DFT results

B3LYP run on monoclinic Pb7Bi4Se13 in C2/m, #12 (remark: it relaxed far from the starting structure) finished: conventional cell volume (Z = 2) = 1560 Å³